DFT results

orthorhombic Pb₄NaCs₃ [Cmcm] / r2SCAN / r2SCAN gap without the coupling 0.77 eV